Simulation summary

Task: estimate the DFT (r2SCAN) result for Ca4Cu3In [Pmm2].
Answer: rigidity modulus 16.6 GPa, Young's modulus of elasticity 43.3 GPa, negative ratio of transverse to axial strain 0.31, volumetric mass density 3.79 g/cc, modulus of hydrostatic compression 37.0 GPa and universal anisotropy factor AU 0.80

Task: estimate the DFT (r2SCAN) result for Tl in dilute solid solution in Pt2Si3 [P6_3/mmc].
Answer: ΔH_sol(Tl) 0.73 eV, E_sol(Tl) at the solubility limit 0.73 eV, relaxation volume of the Tl solute 9.7 Å³ and solute–vacancy binding energy of thallium 0.10 eV

Q: What does TASK give for KCaI2Br [P1] (+2% biaxial strain in the (001) plane)?
A: The theoretical bandgap is 6.20 eV.

Task: estimate the DFT (r2SCAN) result for a neutral Hf vacancy in HfTa3C4 [Pm-3m] (Hf-rich).
Answer: formation energy of the unrelaxed defect 6.20 eV and change in total magnetization 0.0 Bohr magnetons

Task: estimate the DFT (r2SCAN) result for Ag2CdGeSSe3 [Cm].
Answer: formation energy per atom -0.39 eV atom⁻¹

Q: What does r2SCAN+U give for CsMoO(P2O7) [P21/c]?
A: The formation energy per atom is -2.40 eV atom⁻¹.

Q: What does DFT (r2SCAN) give for SrMgBr2 [R-3m]?
A: The mh* (harmonic average over directions) is 0.408 m_e.

Q: What does r2SCAN with spin–orbit coupling give for holes in hexagonal DyH3O3?
A: The thermoelectric power at 900 K and a carrier density of 1e+18 cm⁻³ is 714 μV/K, the thermoelectric power at 900 K and a carrier density of 1e+19 cm⁻³ is 516 μV/K, the thermoelectric power at 900 K and a carrier density of 1e+20 cm⁻³ is 323 μV/K and the thermoelectric power at 900 K and a carrier density of 1e+21 cm⁻³ is 157 μV/K.